Simulation summary

| crystal | symmetry | case | experiment | method | remark | result |
|---|---|---|---|---|---|---|
| monolayer PbI₂ on a NbN(100) electrode | - | - | - | r2SCAN+rVV10 | the sheet didn't stay whole | unrelaxed W_sep 0.791 J/m2; interface distance d 3.098 angstrom; work function Φ of the contact 3.246 eV; vacuum level (VL) shift due to the added sheet 0.944 eV |
| Cs₂RuBr₅Cl | I4mm, tetragonal | - | - | r2SCAN+rVV10 | - | n(Cl 3p) per atom summed over filled states 5.4; occupied Cl 3p band center relative to the valence band maximum -3.01 eV |
| La₂Ir₃ZnGe₄ | C222, orthorhombic | neutral V(Ir) (5-fold site), simulation box of 30 atoms | - | HSE06 | - | density of states within about 0.4 eV of the Fermi energy 0.402 states/eV per atom |
| zircon-type tantalum orthoborate | - | - | density 7.86 g/cm³ (behierite) | r2SCAN+rVV10 | - | volumetric mass density 8.05 g/cm³; E_hull (compound itself excluded from the hull) -89 meV per atom; cohesive energy (E_coh) 7.33 eV/atom |
| monolayer phosphorene on Td-WTe2 | - | - | - | r2SCAN+rVV10 | - | unrelaxed W_sep 0.297 J/m2; interface distance d 3.419 angstrom; work function Φ of the contact 4.683 eV; vacuum level (VL) shift due to the added sheet 0.144 eV |
| Ca₃Tl | Fm-3m, cubic | - | - | r²SCAN | - | 450 nm reflectance 65 %; 550 nm reflectance 64 %; 633 nm reflectance 68 %; 650 nm reflectance 67 % |
| titania(B) | C2/m, monoclinic | at 600 kelvin | - | r²SCAN | - | cubic anharmonic force as a percentage of the harmonic force at classical thermal displacements 21; % of heat-carrying phonon scattering from 4ph processes 13; percentage contribution of tunneling to thermal conductivity 25 |
| B4AlPSb4 | R3m | - | - | HISS | - | volume 18.2 Å³/atom |
| chalcopyrite CuGaSe2 | I-42d | -0.8% biaxial strain in the (110) plane | unstrained CuGaSe2 (I-42d): refractive index 2.74 (single crystal, at 2480 nm) | r²SCAN | - | energy at which optical absorption first reaches 10 per micrometre 1.890 eV; 589 nm reflectivity 34.67 %; refractive index n (λ = 589 nm) 3.594; extinction coefficient at 589 nm 0.949; refractive index n (λ = 193 nm) 2.071; extinction coefficient at 193 nm 2.016 |
| AuSnF₆ | P-1, triclinic | - | - | HSE06 | - | calculated direct band gap 3.17 eV; calculated SOC-corrected band gap 2.98 eV |
| MgCuP | Pnma, orthorhombic | neutral V(Cu), Cu-rich | - | r²SCAN | - | formation energy before relaxation 0.10 eV |
| Sr3Al3N5 | P-1 | - | - | r2SCAN shifted to the HSE06 gap | - | E_onset (direct absorption, α = 1/μm) 3.72 eV; calculated optical absorption onset relative to E_g 0.37 eV; E_onset (direct absorption, α = 10/μm) 4.24 eV; optical absorption coefficient for vertical transitions at a wavelength of 589 nm 0.00 per μm; maximum theoretical PV efficiency for a 0.5-micrometer-thick absorber (direct absorption only) 0.6 % |